Computed values

Compound	Symmetry	Functional	ΔE relative to P4/nmm [meV per atom]	νH	Longitudinal acoustic velocity (polycrystalline average) [km/s]	Polycrystalline transverse sound velocity [km/s]	Elastic Debye temperature θD [K]
Al1 Fe1 Ge1	I4mm	PBEsol	67.33	0.268	6.288	3.543	500.8